First-principles data

Calculations on Mg$_{5}$CaGe$_{2}$O$_{2}$ (space group Imm2) with MACE-MPA-0 (machine-learned potential) yield a volume of the unit cell of 334.1 Å³ and a number of formula units Z of 2.
With r²SCAN+U, we obtain for CsFeC$_{2}$O$_{6}$ (space group R-3) a conventional cell volume (hexagonal axes) of 422.7 Å³ and a number of formula units Z of 3.
With r²SCANh, we obtain for TaTi$_{2}$O$_{2}$N$_{3}$ (space group Cmcm) a volume of the conventional unit cell of 376.0 Å³ and a number of formula units Z of 4.
Calculations on InZn$_{7}$Mg$_{6}$Te$_{7}$Se$_{7}$ (space group R3) with HSEsol yield a unit-cell volume (hexagonal axes) of 4602 Å³ and a number of atoms in the cell of 168.